Computed values

We ran r²SCAN+SOC on neutral antisite Al on the Ga sublattice (Al$_{\mathrm{Ga}}$) (next to 1 Al and 1 Ga) in La$_{3}$Ga$_{3}$Al [P-1] (28-atom cell) and found that its near-Fermi-level density of states (DOS, window half-width ≈ 0.4 eV) is 0.650 states/eV per atom.
We ran rev-vdW-DF2 on WVC2 [P31m] and found that its near-Fermi-level density of states (DOS, window half-width ≈ 0.4 eV) is 0.384 states/eV per atom.